Simulation summary

Compound & Symmetry & Case & Theory & Result \\
\hline
θ-alumina & - & +1% isotropic strain within the (001) plane & r2SCAN & longest distance from Al to its first shell of neighbours 2.014 Å; strain normal to the (001) plane -0.473 % \\
Ca2Mg2Au4AlGa & #21 & -4.5% isotropic strain within the (010) plane & r2SCAN & longest distance from Al to its first shell of neighbours 2.828 Å; strain normal to the (010) plane 4.667 % \\